Calculated properties

Formula  Symmetry  Case  Functional  Remark  Result
AgNiPdSn  #119  keeping the PdNiCuSn lattice  DFT-PBEsol  -  orientation-averaged ρλ product 9.089 10⁻¹⁶ Ω m²; resistivity–mean free path product in the basal plane 10.73 10⁻¹⁶ Ω m²; ρλ along the c-axis 6.959 10⁻¹⁶ Ω m²
CrP2  #12  p-type transport  HSE06 with spin–orbit coupling  -  absolute Seebeck coefficient S(T = 900 K) at doping level N = 1e+18 cm⁻³ 28 uV/K; absolute Seebeck coefficient S(T = 900 K) at doping level N = 1e+19 cm⁻³ 28 uV/K; absolute Seebeck coefficient S(T = 900 K) at doping level N = 1e+20 cm⁻³ 29 uV/K; absolute Seebeck coefficient S(T = 900 K) at doping level N = 1e+21 cm⁻³ 30 uV/K
Ca2Au4Ga3Bi  P-4m2  -  DFT-r2SCAN  -  V/N 22.1 Å^3/atom
Mo2SSe2Te  -  sheet  HISS  -  computed largest spacing between adjacent energy levels near the Fermi level 1.909 eV; computed HOMO-LUMO energy gap ΔE_HL 1.909 eV
Nb5CN4  R-3m  at 10 GPa  DFT-PBEsol  -  V/N 10.3 Å^3/atom
Ag4F7Na  #1  -  DFT-r2SCAN  -  electron DOS effective mass 12 m_e; N_C (300 K) 1.1e+21 cm⁻³; splitting between the lowest CB and the next like-spin CB 0.06 eV; effective mass (holes) 12 m_e; m_h* (DOS) 12 m_e; effective density of states in the valence band at 300 K 1e+21 cm⁻³
AlNb5  #12  Ga atom occupying an Al lattice site (Ga_Al), 1 out of 4  DFT-HSE06  -  substitutional energy -0.14 eV
rhombohedral BaTiO3(11-20)/tetragonal CuInS2(110)  -  -  r2SCAN+rVV10 with HSE06 band edges  -  valence band offset (film relative to the substrate) -2.47 eV; conduction band offset (film relative to the substrate) 0.01 eV
Dy2ErTe6Tl3  #12  -  DFT-HSE06  4f levels left out  computed minimum direct energy gap 1.57 eV; computed fundamental gap including spin–orbit effects 0.82 eV; computed lowest direct energy gap with spin–orbit effects 1.32 eV
GeK4Se4  #218  Ge vacancy defect (Vac_Ge), Wyckoff position 6c at (0.25, 0.5, 0), growth conditions giving the defect its lowest formation energy  r2SCAN+rVV10 with HSE06 band edges  further charges may be stable  energy of formation for net charge -4 with the electron chemical potential at the VBM 12.37 eV
rhombohedral Ga2O3(10-11) on a hexagonal BeO(10-10) substrate  -  -  r2SCAN+rVV10  -  shortest interatomic distance across the interface 1.62 Å
Au6InZn  #123  -  DFT-r2SCAN  -  shear modulus G 10.5 GPa; Young's modulus E 30.7 GPa; Poisson's ratio 0.46; ρ_calc 16.1 g/cm³; modulus of hydrostatic compression 135 GPa; universal anisotropic index 3.9
HgPd6Th  #123  -  DFT-r2SCAN  -  imaginary part of the dielectric constant due to interband transitions at 3 eV 17; imaginary part of the dielectric constant due to interband transitions at 5 eV 7.9
Hf3Nd3O14PbSb  #152  -  DFT-r2SCAN  4f moments left out  magnetic moment 0.00 μB per atom
F6KNaPb2  #14  -  DFT-r2SCAN  -  Na NQCC (absolute value) 2.11 MHz; highest-frequency Na NQR line 1.13 MHz; lead electric field gradient (V_zz) -6.74 ×10²¹ V/m²; electric field gradient asymmetry η at the lead nucleus 0.47
SrTa2S6  C2/m  -  r2SCAN with spin–orbit coupling  -  SOC-induced valence-band spin splitting 0.00 meV; k-linear spin-splitting coefficient of the valence band 0.00 eV Å; conduction-electron spin splitting 0.00 meV; conduction-band spin-splitting constant α 0.00 eV Å